At the r²SCAN+rVV10 level, amorphous zinc indium oxide (Zn0.78In0.22O1.11) (remark: a learned potential made the glass; this method failed its lab check; its conductivities tend to be low) shows a Allen-Feldman thermal conductivity at 300 K of 0.755 W/(m K) and a thermal diffusivity at 300 K of 0.285 mm²/s.
According to r²SCAN+rVV10, amorphous Si71Sr19La10 oxynitride with 63% N (remark: a learned potential made the glass; this method failed its lab check; its conductivities tend to be low) has a Allen-Feldman thermal conductivity at 300 K of 0.809 W/(m K) and a thermal diffusivity at 300 K of 0.416 mm²/s.
According to r²SCAN+rVV10, a-As–Te–Se (26 at.% As, 50 at.% Te and 24 at.% Se) (remark: a learned potential made the glass; this method failed its lab check; its conductivities tend to be low) has a Allen-Feldman thermal conductivity at 300 K of 0.131 W/(m K) and a thermal diffusivity at 300 K of 0.107 mm²/s.
According to r²SCAN+rVV10, a-In-Ga-O (cation ratio In:Ga = 55:45) (remark: a learned potential made the glass; this method failed its lab check; its conductivities tend to be low) has a Allen-Feldman thermal conductivity at 300 K of 0.824 W/(m K) and a thermal diffusivity at 300 K of 0.321 mm²/s.
At the r²SCAN+rVV10 level, amorphous Zr-doped HfO2 (16 cation % Zr) (remark: a learned potential made the glass; this method failed its lab check; its conductivities tend to be low) shows a Allen-Feldman thermal conductivity at 300 K of 0.877 W/(m K) and a thermal diffusivity at 300 K of 0.344 mm²/s.
At the r²SCAN+rVV10 level, a-In0.48Zn0.26Zr0.26Ox (remark: a learned potential made the glass; this method failed its lab check; its conductivities tend to be low) shows a Allen-Feldman thermal conductivity at 300 K of 0.847 W/(m K) and a thermal diffusivity at 300 K of 0.336 mm²/s.
According to r²SCAN+rVV10, amorphous Ge32Sn14S54 (remark: a learned potential made the glass; this method failed its lab check; its conductivities tend to be low) has a Allen-Feldman thermal conductivity at 300 K of 0.234 W/(m K) and a thermal diffusivity at 300 K of 0.151 mm²/s.
According to r²SCAN+rVV10, a-B0.183C0.817:H (40 at.% H, density 1.410 g/cm³) (remark: a learned potential made the glass; this method failed its lab check; its conductivities tend to be low) has a Allen-Feldman thermal conductivity at 300 K of 0.696 W/(m K) and a thermal diffusivity at 300 K of 0.431 mm²/s.
According to r²SCAN+rVV10, a-Zr0.54Ta0.27Hf0.19Ox (remark: a learned potential made the glass; this method failed its lab check; its conductivities tend to be low) has a Allen-Feldman thermal conductivity at 300 K of 0.904 W/(m K) and a thermal diffusivity at 300 K of 0.362 mm²/s.
According to r²SCAN+rVV10, a-Al-Si-O-N (cation ratio Al:Si = 62:38, N/(N+O) = 0.5) (remark: a learned potential made the glass; this method failed its lab check; its conductivities tend to be low) has a Allen-Feldman thermal conductivity at 300 K of 1.40 W/(m K) and a thermal diffusivity at 300 K of 0.612 mm²/s.
At the r²SCAN+rVV10 level, amorphous In58Sn33Ga9 oxide (remark: a learned potential made the glass; this method failed its lab check; its conductivities tend to be low) shows a Allen-Feldman thermal conductivity at 300 K of 0.788 W/(m K) and a thermal diffusivity at 300 K of 0.318 mm²/s.
At the r²SCAN+rVV10 level, a-As–Se–S (27 at.% As, 43 at.% Se and 30 at.% S) (remark: a learned potential made the glass; this method failed its lab check; its conductivities tend to be low) shows a Allen-Feldman thermal conductivity at 300 K of 0.145 W/(m K) and a thermal diffusivity at 300 K of 0.106 mm²/s.